Calculations on lanthanum heptatantalate (LaTa7O19) (space group P1) with DFT-HSE06 yield a magnetic moment per formula unit of 0.00 μB.

With DFT-r2SCAN, we obtain for YThIr2 (space group Amm2) a magnetic moment per formula unit of 0.00 μB.

With DFT-r2SCAN, we obtain for Ti2Mo3H2 (space group I4/mmm) a net moment of 0.00 μB/formula unit.

Calculations on BeSiN2 (space group Pmc21) with DFT-HSE06 yield a total magnetic moment of 0.00 μB per formula unit.

Calculations on Li2Ge(OH)6 (space group P-3) with r²SCAN+rVV10 yield a total magnetic moment of 0.00 μB/formula unit.

Calculations on La3MoS6 (space group P21/m) with HSE06+D3 yield a total spin moment of 0.00 μB/formula unit.

With DFT-PBEsol, we obtain for RuCo2Ni (space group P4/mmm) (remark: another spin order may be lower) a total spin moment of 3.43 μB per formula unit.

With DFT-r2SCAN, we obtain for CsLiPb2Te3 (space group R3m) a magnetic moment of 0.00 μB/formula unit.

With r²SCAN+rVV10, we obtain for Ho3TlC (space group Pm-3m) (remark: 4f moments left out) a total magnetic moment of 0.00 μB/formula unit.

With DFT-r2SCAN, we obtain for Zr3Ta6PbSnC7 (space group P3m1) a total spin moment of 0.00 μB/formula unit.

Calculations on Be4TaN4 (space group P63/mmc) with DFT-r2SCAN yield a total magnetic moment of 0.00 μB per formula unit.

With DFT-r2SCAN, we obtain for OsP3 (space group P-1) a total spin moment per formula unit of 0.00 μB.

With DFT-PBE, we obtain for L10 iron palladium a magnetic moment of 3.29 μB/formula unit.

Calculations on Sc2CuGeO5 (space group P3m1) with DFT (LDA) yield a total magnetic moment of 0.23 μB/formula unit.

With DFT-r2SCAN, we obtain for Ba2ScNpO6 (space group Fm-3m) a magnetic moment of 0.00 μB per formula unit.

Calculations on Cs2MoI6 (space group P-3m1) with PBEsol+SOC (remark: another spin order may be lower) yield a net magnetic moment of 2.02 μB per formula unit.